compound  space group  case  theory  remark  result
Hf3Ru2Cu  P4/mmm  -  r²SCAN  -  reflectance (450 nm) 46 %; reflectance (550 nm) 50 %; reflectance (633 nm) 53 %; reflectance (650 nm) 54 %
calcium magnesium boride CaMgB<sub>14</sub>  Imma, No. 74  Vac<sub>Mg</sub>  r²SCAN with HSE06 band edges  -  emission width at 300 K (electron capture at charge 0) 0.41 eV
Sc<sub>2</sub>ZnGeN<sub>4</sub>  I-4, No. 82  -  GGA-PBEsol  -  bulk modulus 159 GPa
C<sub>14</sub>H<sub>12</sub>Br<sub>2</sub>N<sub>2</sub>Pb (20-1) surface  C2/c, No. 15  terminated by Br (out of HBr) over H, H, H (out of HBr), PbC<sub>14</sub>N<sub>2</sub>H<sub>6</sub>, HBr, H, H, H, H, HBr and PbC<sub>14</sub>N<sub>2</sub>H<sub>6</sub>  r²SCAN+rVV10  -  tensile surface stress averaged over directions 0.1 N/m
MnGaPa2O8  C2/m  -  r²SCAN  -  energy above hull 114 meV/atom; cohesive energy 6.46 eV/atom; density 7.66 g/cm³; formation energy with spin-orbit coupling -3.018 eV/atom
La2Mg4CuAg  Amm2  -  r²SCAN  -  colour CIELAB (L*) 86; colour CIELAB (a*) -1; colour CIELAB (b*) 1; colour CIELAB (C*) 2
hafnium thorium chloride HfThCl<sub>8</sub>  I-4m2, No. 119  -  r²SCAN  -  density 4.563 g/cm³; mean distance to the nearest neighbour 2.597 Å; lattice constant a 8.234 Å; lattice constant c 7.451 Å; mean distance from Th to its 8 nearest neighbours 2.834 Å; mean distance from Hf to its 8 nearest neighbours 2.639 Å
lutetium copper oxide LuCu<sub>2</sub>O<sub>4</sub>  I4<sub>1</sub>/a, No. 88  -  r²SCAN  -  mean phonon frequency (Lu) 129 cm-1; mean phonon frequency (Cu) 255 cm-1; mean phonon frequency (O) 452 cm-1
lanthanum bismuth titanium oxide La<sub>2</sub>Bi<sub>2</sub>Ti<sub>3</sub>O<sub>12</sub>  Fmm2, No. 42  hole transport  r²SCAN+SOC  -  highest power factor over relaxation time (300 K) 24 ×10¹⁰ W/(m K² s); highest power factor over relaxation time (600 K) 44 ×10¹⁰ W/(m K² s); highest power factor over relaxation time (900 K) 52 ×10¹⁰ W/(m K² s)
CdSnSbAs  I2<sub>1</sub>2<sub>1</sub>2<sub>1</sub>, No. 24  -  r²SCAN+rVV10  -  mean phonon frequency 127 cm-1; Debye temperature of the mean phonon frequency 243 K; widest phonon gap 0 cm-1; zero point energy 23.5 meV/atom; isochoric specific heat at 298 K 0.224 J/(g K)
Y2ScGa2  C2/m  -  r²SCAN  -  bulk modulus 66 GPa
zinc-blende BP  F-43m, No. 216  B<sub>P</sub>, Δμ at the growth limit of lowest defect ΔH<sub>f</sub>  r²SCAN with HSE06 band edges  further charges may be stable  formation energy with Fermi level at valence band top (charge -1) 3.64 eV; formation energy with Fermi level at valence band top (charge -2) 4.88 eV
CdSe(110) (F-43m) covered by CdGeAs<sub>2</sub>(101) (I-42d)  -  -  r²SCAN+rVV10 with HSE06 band edges  -  valence offset (film less substrate) 0.747 eV; conduction offset (film less substrate) -0.190 eV
C<sub>10</sub>H<sub>21</sub>ClCuN<sub>3</sub>Si  P-1, No. 2  -  HSE  -  calculated least direct gap 5.11 eV; calculated band gap with spin-orbit coupling 5.02 eV
ZnSeS<sub>2</sub>  Ama2, No. 40  -  r²SCAN  -  volume 23 Å³/atom
C12H17IO3  P21  -  r²SCAN+rVV10  -  field gradient Vzz (I) 96.0 ×10²¹ V/m²; field gradient's asymmetry (I) 0.05; quadrupole coupling size (I) 1597 MHz; highest NQR line (I) 479 MHz